{"formula": "MgAl2O4", "sg": "R3m", "xc": "DFT-r2SCAN", "cell volume (hexagonal axes) [Å³]": 394.0, "number of atoms in the cell": 42}
{"formula": "Sc3Fe2AlO9", "sg": "Cmmm", "xc": "PET-OMat-S (machine-learned potential)", "cell volume [Å³]": 332.2, "number of atoms in the cell": 30}
{"formula": "rhombohedral Mg2BiN", "sg": "R-3m", "xc": "DFT-r2SCAN", "cell volume (hexagonal axes, 12 atoms) [Å³]": 211.0}
{"formula": "In5PSb4", "sg": "I-4", "xc": "DFT-PBEsol", "cell volume [Å³]": 650.6, "number of formula units Z": 2}
{"formula": "rhombohedral Al5As4Sb", "sg": "R3m", "xc": "WC", "cell volume (hexagonal axes) [Å³]": 736.3, "number of formula units Z": 3}
{"formula": "cubic K2LiAlF6", "sg": "Fm-3m", "xc": "DFT-r2SCAN", "cell volume [Å³]": 477.6, "number of formula units Z": 4}
{"formula": "monoclinic ordered Ti2In0.5Ga0.5", "sg": "C2/m", "xc": "DFT-PBEsol", "cell volume [Å³]": 201.3, "number of atoms in the cell": 12, "volume per atom [Å³]": 16.78}
{"formula": "monoclinic LaScI2Br2", "sg": "Pm", "xc": "r2SCAN+D3(BJ)", "cell volume (Z = 1) [Å³]": 202.1}
{"formula": "K2Ga2As2O", "sg": "C2/m", "xc": "DFT-r2SCAN", "cell volume (Z = 2) [Å³]": 317.7, "volume per atom [Å³]": 22.69}
{"formula": "orthorhombic LaPuS3", "sg": "Pnma", "xc": "DFT-r2SCAN", "cell volume [Å³]": 483.0, "number of formula units Z": 4, "volume per atom [Å³]": 24.15}
{"formula": "tetragonal Y2Sc2SnSiO", "sg": "P4/nmm", "xc": "DFT-r2SCAN", "cell volume (14 atoms) [Å³]": 292.9}
{"formula": "orthorhombic CuF2", "sg": "Pbca", "xc": "MACE-MPA-0+D3(BJ) (machine-learned potential)", "cell volume [Å³]": 141.2, "number of formula units Z": 4}
{"formula": "cubic Tl4MgCl6", "sg": "Im-3m", "xc": "r2SCAN+rVV10", "cell volume [Å³]": 716.1, "number of atoms in the cell": 22}
{"formula": "triclinic CuZnGeSi2As5", "sg": "P1", "xc": "DFT-HSE06", "cell volume (10 atoms) [Å³]": 214.8}
{"formula": "trigonal LaInGa", "sg": "P3m1", "xc": "PET-MAD-S 1.6 (machine-learned potential)", "cell volume [Å³]": 78.43, "number of atoms in the cell": 3}
{"formula": "ZrCl4", "sg": "P2/c", "xc": "PET-MAD (a learned potential that was trained on r2SCAN), at its own relaxed structure and not DFT's", "cell volume [Å³]": 292.1, "number of formula units Z": 2}
{"formula": "monoclinic K2GeSe3", "sg": "C2/m", "xc": "r2SCAN+rVV10", "cell volume [Å³]": 744.7, "number of atoms in the cell": 24, "volume per atom [Å³]": 31.03}
{"formula": "cubic Cs2Pb2O3", "sg": "I213", "xc": "MACE-MPA-0 (machine-learned potential)", "cell volume (Z = 4) [Å³]": 785.1, "volume per atom [Å³]": 28.04}
{"formula": "rhombohedral LuIn2AlO6", "sg": "R3", "xc": "DFT-PBEsol", "cell volume (hexagonal axes) [Å³]": 350.1, "number of formula units Z": 3}
{"formula": "cubic CaLi", "sg": "Pm-3m", "xc": "DFT-PBEsol", "cell volume (Z = 1) [Å³]": 61.14, "volume per atom [Å³]": 30.57}
{"formula": "tetragonal Al2BP3", "sg": "I-4m2", "xc": "DFT-PBEsol", "cell volume (Z = 2) [Å³]": 206.9, "volume per atom [Å³]": 17.24}
{"formula": "trigonal YGaN2", "sg": "P3m1", "xc": "DFT (LDA)", "cell volume [Å³]": 56.91, "number of atoms in the cell": 4}
{"formula": "rhombohedral RbLaSSe", "sg": "R3m", "xc": "DFT-r2SCAN", "cell volume (hexagonal axes) [Å³]": 390.6, "number of atoms in the cell": 12, "volume per atom [Å³]": 32.55}
{"formula": "orthorhombic Sr3Cu2Ge3", "sg": "Cmcm", "xc": "DFT-r2SCAN", "cell volume [Å³]": 785.9, "number of atoms in the cell": 32, "volume per atom [Å³]": 24.56}